Compound & Symmetry & expt. & Method & Remark & Result \\
\hline
PdRb2I2Br2 & Pmm2, no. 25 & - & r2SCAN+rVV10 & - & energy above hull 46 meV/atom; cohesive energy 2.92 eV/atom; density 4.12 g/cm³; formation energy with spin-orbit coupling -1.196 eV/atom \\
Ba4PoO6 & R-3c, no. 167 & - & r2SCAN & - & energy above hull 8 meV/atom; cohesive energy 4.88 eV/atom; density 6.69 g/cm³; formation energy with spin-orbit coupling -2.336 eV/atom \\
SnGa2MgO6 & R3, no. 146 & - & r2SCAN & - & energy above hull 59 meV/atom; cohesive energy 4.95 eV/atom; density 6.04 g/cm³; formation energy with spin-orbit coupling -2.174 eV/atom \\
SrAl2O4 & P6122 & - & r2SCAN & - & energy above hull 11 meV/atom; cohesive energy 6.22 eV/atom; density 3.56 g/cm³ \\
ScIn2VO6 & R3 & - & r2SCAN+U & - & energy above hull 54 meV/atom; density 5.93 g/cm³ \\
NH4GaF4 (ammonium tetrafluorogallate) & I4/mcm, no. 140 & - & r2SCAN+rVV10 & - & energy above hull 26 meV/atom; cohesive energy 3.84 eV/atom; density 3.16 g/cm³ \\
FeRbBr3 & C2/c, no. 15 & - & r2SCAN+U+rVV10 & - & energy above hull 0.0 meV/atom; density 4.26 g/cm³ \\
CoHgTlCl5 & C2/c, no. 15 & - & r2SCAN+U+rVV10 & - & energy above hull 51 meV/atom; density 4.92 g/cm³; formation energy with spin-orbit coupling -0.915 eV/atom \\
Na2CuCdF6 & P21/c & - & r2SCAN+U & - & energy above hull 33 meV/atom; density 4.38 g/cm³ \\
Tl3PmAc2Se6 & C2/m & - & r2SCAN+rVV10 & 4f levels left out & energy above hull 25 meV/atom; density 7.18 g/cm³; formation energy with spin-orbit coupling -1.578 eV/atom \\
C22H14N8O14 & P-1, no. 2 & - & r2SCAN+rVV10 & - & energy above hull 533 meV/atom; cohesive energy 4.98 eV/atom; density 1.82 g/cm³ \\
ReC2O2I2 & R-3 & - & r2SCAN+rVV10 & - & energy above hull 185 meV/atom; cohesive energy 5.11 eV/atom; density 4.96 g/cm³; formation energy with spin-orbit coupling -0.520 eV/atom \\
Li2ZrCl6 (lithium zirconium chloride) & P-31c, no. 163 & Li2ZrCl6 (phase not stated): density = 2.5 g/cm³ (298 K) & r2SCAN+rVV10 & - & energy above hull 0.0 meV/atom; cohesive energy 4.07 eV/atom; density 2.63 g/cm³ \\
ZnBiKSe3 & P2_1/m, no. 11 & - & r2SCAN+rVV10 & - & energy above hull 39 meV/atom; cohesive energy 3.07 eV/atom; density 5.20 g/cm³; formation energy with spin-orbit coupling -0.806 eV/atom \\
CuPb5Br12 & C2/m, no. 12 & - & r2SCAN+U+rVV10 & - & energy above hull 59 meV/atom; density 5.68 g/cm³; formation energy with spin-orbit coupling -0.818 eV/atom \\
CuCrZrS4 & Cm & - & r2SCAN & - & energy above hull 52 meV/atom; cohesive energy 4.75 eV/atom; density 4.03 g/cm³ \\
Cs2CuBr2Cl2 & Cmce & - & r2SCAN+rVV10 & - & energy above hull 0.0 meV/atom; cohesive energy 3.18 eV/atom; density 4.06 g/cm³ \\
BaSiO3 & C2/c & BaSiO3 (P212121): density = 4.4 g/cm³ (given as specific gravity) & r2SCAN & - & energy above hull 0.0 meV/atom; cohesive energy 6.29 eV/atom; density 4.14 g/cm³ \\
LaCsGeSe4 & P2_1, no. 4 & - & r2SCAN+rVV10 & - & energy above hull 0.0 meV/atom; cohesive energy 4.27 eV/atom; density 4.90 g/cm³ \\
In2CoSe4 & I-42m, no. 121 & - & r2SCAN+rVV10 & - & energy above hull 0.0 meV/atom; cohesive energy 3.58 eV/atom; density 5.37 g/cm³ \\
Al3O3N & R-3m, no. 166 & Al3O3N (cubic, Fd-3m): density = 3.78 g/cm³ (calculated from lattice parameter) & r2SCAN & - & energy above hull 57 meV/atom; cohesive energy 6.21 eV/atom; density 3.74 g/cm³ \\
C8H8O3 & P-1, no. 2 & - & r2SCAN+rVV10 & - & energy above hull 148 meV/atom; cohesive energy 5.07 eV/atom; density 1.52 g/cm³ \\
Dy6TeO12 & R-3, no. 148 & - & r2SCAN & 4f levels left out & energy above hull 0.0 meV/atom; density 8.37 g/cm³; formation energy with spin-orbit coupling -3.422 eV/atom \\
Al2FeBr8 & C2/m, no. 12 & - & r2SCAN+U+rVV10 & - & energy above hull 4 meV/atom; density 3.75 g/cm³ \\
VUF6 & Fm-3m, no. 225 & - & r2SCAN+U & - & energy above hull 53 meV/atom; density 4.34 g/cm³ \\
CuScTe2 & R3m & - & r2SCAN+rVV10 & - & energy above hull 8 meV/atom; cohesive energy 4.26 eV/atom; density 5.80 g/cm³; formation energy with spin-orbit coupling -0.909 eV/atom \\
Ac2YRb3O6 & C2/m, no. 12 & - & r2SCAN & - & energy above hull 17 meV/atom; cohesive energy 5.34 eV/atom; density 6.23 g/cm³; formation energy with spin-orbit coupling -2.799 eV/atom \\
Cr2TlRbO8 & P-3, no. 147 & - & r2SCAN & - & energy above hull 1 meV/atom; cohesive energy 4.40 eV/atom; density 4.39 g/cm³; formation energy with spin-orbit coupling -1.679 eV/atom \\
MnBi6Se10 & R-3m, no. 166 & - & r2SCAN+rVV10 & - & energy above hull 8 meV/atom; cohesive energy 3.18 eV/atom; density 7.34 g/cm³ \\
C14H11F6N2OP & P-1, no. 2 & - & r2SCAN+rVV10 & - & energy above hull 190 meV/atom; cohesive energy 5.09 eV/atom; density 1.76 g/cm³ \\
HfSr2O4 & I4_1/acd, no. 142 & - & r2SCAN & - & energy above hull 18 meV/atom; cohesive energy 6.49 eV/atom; density 6.54 g/cm³; formation energy with spin-orbit coupling -3.440 eV/atom \\
FePa2GeO8 & Cmmm & - & r2SCAN+U & - & energy above hull 102 meV/atom; density 7.76 g/cm³; formation energy with spin-orbit coupling -2.964 eV/atom \\